DFT results

With r2SCAN, we obtain for Y3ONS2 (C2/m) (at 300 K) a median phonon mean free path for heat conduction of 55 nm, a median group speed of heat-conducting phonon modes of 3.1 km s⁻¹ and a median relaxation time of heat-carrying phonons of 17 ps.

Calculations on CrTiAsO6 (P-31c) (at 300 K) with r2SCAN+U yield a median phonon mean free path for heat conduction of 72 nm, a median group speed of heat-conducting phonon modes of 4.4 km s⁻¹ and a median relaxation time of heat-carrying phonons of 12 ps.

With r2SCAN, we obtain for Ba3In2(PO4)4 (P21/c) (at 300 K) a median phonon mean free path for heat conduction of 22 nm, a median group speed of heat-conducting phonon modes of 2.4 km s⁻¹ and a median relaxation time of heat-carrying phonons of 8.2 ps.

With r2SCAN+rVV10, we obtain for Sn5Se4 (P21/c) (at 300 K) a median phonon mean free path for heat conduction of 8.3 nm, a median group speed of heat-conducting phonon modes of 1.2 km s⁻¹ and a median relaxation time of heat-carrying phonons of 6.8 ps.

Calculations on SmMoO4Cl (C2/m) (at 300 K) with r2SCAN yield a median phonon mean free path for heat conduction of 15 nm, a median group speed of heat-conducting phonon modes of 2.6 km s⁻¹ and a median relaxation time of heat-carrying phonons of 5.0 ps.

Calculations on CuCoFeF6 (P42nm) (at 300 K) with r2SCAN+U yield a median phonon mean free path for heat conduction of 5.9 nm, a median group speed of heat-conducting phonon modes of 2.6 km s⁻¹ and a median relaxation time of heat-carrying phonons of 1.9 ps.

Calculations on Zn4SeS3 (P-43m) (at 600 K) with r2SCAN yield a median phonon mean free path for heat conduction of 120 nm, a median group speed of heat-conducting phonon modes of 2.8 km s⁻¹ and a median relaxation time of heat-carrying phonons of 34 ps.

Calculations on AgGaO2 (Pna21) (at 300 K) with r2SCAN yield a median phonon mean free path for heat conduction of 2.1 nm, a median group speed of heat-conducting phonon modes of 1.5 km s⁻¹ and a median relaxation time of heat-carrying phonons of 1.8 ps.

With r2SCAN, we obtain for SrAlB3O7 (Cmme) (at 600 K) a median phonon mean free path for heat conduction of 7.9 nm, a median group speed of heat-conducting phonon modes of 4.2 km s⁻¹ and a median relaxation time of heat-carrying phonons of 2.9 ps.

Calculations on Li3AuS2 (Ibam) (at 300 K) with r2SCAN yield a median phonon mean free path for heat conduction of 54 nm, a median group speed of heat-conducting phonon modes of 1.9 km s⁻¹ and a median relaxation time of heat-carrying phonons of 28 ps.

With r2SCAN, we obtain for Ba3LaInO6 (R-3c) (at 300 K) a median phonon mean free path for heat conduction of 20 nm, a median group speed of heat-conducting phonon modes of 2.3 km s⁻¹ and a median relaxation time of heat-carrying phonons of 7.6 ps.

With r2SCAN, we obtain for NbPd2 (Immm) (at 600 K) a median phonon mean free path for heat conduction of 6.8 nm, a median group speed of heat-conducting phonon modes of 2.1 km s⁻¹ and a median relaxation time of heat-carrying phonons of 3.5 ps.